DFT results

cubic HfV2O7 [No. 205] by HSE06 → theoretical smallest valence-to-conduction band separation at the same k-point 4.17 eV
CaMgS2 [R-3m] by HSE06 → theoretical smallest valence-to-conduction band separation at the same k-point 4.69 eV
cubic Ba2AmOsO6 [No. 225] by HSE06 → theoretical smallest valence-to-conduction band separation at the same k-point 1.17 eV
rhombohedral LaAlO3 [No. 167] by r2SCAN0 → theoretical smallest valence-to-conduction band separation at the same k-point 6.47 eV, mass density 6.62 g/cm³, energy relative to competing phases -79 meV per atom; vs experiment: band gap 5.6 eV (perovskite), density 6.532 g/cm³ (perovskite, from unit-cell volume)
triclinic MgAuF5 [No. 2] by HSE06 → theoretical smallest valence-to-conduction band separation at the same k-point 4.52 eV, theoretical band-gap energy (incl. SOC) 4.46 eV, theoretical spin-orbit-corrected direct band-gap energy 4.53 eV
triclinic YFeW2O8 [No. 2] by HSE06 → theoretical smallest valence-to-conduction band separation at the same k-point 0.87 eV
monoclinic Cu2ZnSiTe2S2 [No. 5] by HSE06 → theoretical smallest valence-to-conduction band separation at the same k-point 1.78 eV, theoretical band-gap energy (incl. SOC) 1.67 eV, theoretical spin-orbit-corrected direct band-gap energy 1.67 eV
TaS3 [P21/m] by r2SCAN+rVV10 → theoretical smallest valence-to-conduction band separation at the same k-point 0.39 eV, theoretical band-gap energy (incl. SOC) 0.15 eV; vs experiment: TaS3 (orthorhombic, C2221): band gap 0.14 eV (Peierls (CDW) gap 2Δ, below the Peierls transition, resistivity), band gap 0.14 eV (Peierls gap 2Δ of the charge-density-wave state)